The hydrogen–oxygen complex (H(i)–O(i)) in ordered Hf0.5Zr0.5O2 [Pc] (an ordered alloy) was studied in r²SCAN, where its association energy ((H(i)-O(i)) (q = +1) formed from H(i) (q = +1) + O(i) (q = 0), positive = bound) equals 0.05 eV, its association energy ((H(i)-O(i)) (q = -1) formed from H(i) (q = +1) + O(i) (q = -2), positive = bound) equals 0.72 eV and its association energy ((H(i)-O(i)) (q = -3) formed from H(i) (q = -1) + O(i) (q = -2), positive = bound) equals 0.38 eV.

Within HSE06, the magnesium–tin complex (Mg(Hf)–Sn(Hf)) in monoclinic hafnium oxide (remark: the host may rearrange around Mg_Hf–Sn_Hf(+2); the host may rearrange around Mg_Hf(+1)) is found to have an association energy ((Mg(Hf)-Sn(Hf)) (q = +2) formed from Mg(Hf) (q = +1) + Sn(Hf) (q = +1), positive = bound) of 0.31 eV.

Within PBE0, the fluorine–fluorine complex (F(O)–F(i)) in monoclinic zirconia [P21/c] (remark: F_O–F_i can rearrange into a lower defect; the host may rearrange around F_i(0); F_i can rearrange into a lower defect) is found to have an association energy ((F(O)-F(i)) (q = +1) formed from F(O) (q = +1) + F(i) (q = 0), positive = bound) of 0.06 eV.